Computed values

Li4Ir3F [P63/mmc] was studied in r2SCAN+rVV10, where its net magnetic moment equals 0.00 μB/formula unit.
CuSc3Se [No. 63] was studied in DFT-r2SCAN, where its magnetic moment equals 0.00 μB per formula unit.
Ag2BaGeTe4 [No. 23] was studied in DFT-r2SCAN, where its net magnetisation per formula unit equals 0.00 μ_B.
Within r2SCAN+rVV10, AuBa2N [No. 164] is found to have a magnetic moment per formula unit of 0.00 μB.
BaVNiSb2 [I-4m2] was studied in DFT-r2SCAN (remark: another spin order may be lower), where its magnetic moment equals 1.40 μB/formula unit.
Ga2CrAlO6 [R3] was studied in DFT-r2SCAN (remark: other calculations of this phase find no net moment), where its net moment equals 3.0 μB/formula unit.
SrMnF6 [R-3m] was studied in SOGGA11 (remark: other calculations of this phase find no net moment), where its net moment per formula unit equals 3.00 μB.
Mo3Te3Tl [No. 176] was studied in DFT-r2SCAN, where its net magnetic moment equals 0.00 μB/formula unit.
Within DFT-r2SCAN, N8Si5Yb2 [No. 31] is found to have a magnetic moment per formula unit of 0.00 μB.
KLaN2Ni [No. 62] was studied in DFT-r2SCAN, where its total spin moment per formula unit equals 0.00 μB.
Within HSE06+D3, Si2Te [No. 13] is found to have a magnetic moment of 0.00 μB/formula unit.
Ir2Pd2S5 [No. 1] was studied in r2SCAN+rVV10 (remark: the magnetic order is undecided), where its magnetic moment equals 0.04 μB/formula unit.
Within DFT-r2SCAN, CPtRe2 [No. 187] is found to have a total magnetic moment of 0.00 μB/formula unit.
Within DFT-r2SCAN, YPd8Au2 [C2/m] is found to have a net magnetic moment of 0.00 μB per formula unit.
InN3W [No. 4] was studied in DFT-r2SCAN, where its total spin moment equals 0.00 μB/formula unit.
rutile VO2 [P42/mnm] was studied in LAK, where its total magnetic moment equals 1.00 μB/formula unit.